- trigonal CrTi₇N₈ in P3̄m1: DFT (PBEsol) unit cell volume 151.0 Å³, number of formula units Z 1, volume per atom 9.435 Å³
- trigonal InAlSi₂S₆ in P312: HSE06+D3 unit cell volume 210.5 Å³, number of formula units Z 1, volume per atom 21.05 Å³
- CsCl-type NiO: rSCAN (remark: not the ground state) unit cell volume (Z = 1) 17.34 Å³
- PaOSCl in R3m: r2SCAN+rVV10 unit cell volume (hexagonal axes) 249.8 Å³, number of atoms in the cell 12
- orthorhombic SnCaO₃: r2SCAN+rVV10 unit cell volume (20 atoms) 245.4 Å³
- ZrMo in P4/nmm: HSE06 hybrid DFT unit cell volume 75.20 Å³, number of formula units Z 2
- Cs8K8Pb15OsCl48 in P1: r2SCAN meta-GGA unit cell volume 2661 Å³, number of formula units Z 1
- tetragonal Ti₄GeSi in I422: r2SCAN+rVV10 unit cell volume 188.6 Å³, number of formula units Z 2
- rhombohedral Al₇P₂Bi₃Sb₂ in R3m: HSE06 hybrid DFT unit cell volume (hexagonal axes, 42 atoms) 1162 Å³
- monoclinic Sc₆SbAs₃Se₂ in C2: HSE06 hybrid DFT unit cell volume (24 atoms) 506.5 Å³
- Ca2Pt3AgGe4 in P-4m2: r2SCAN meta-GGA unit cell volume 191.5 Å³, number of formula units Z 1, volume per atom 19.15 Å³
- 15R-ZnS in R3m: PBE+D3(BJ) unit cell volume (hexagonal axes, 30 atoms) 583.3 Å³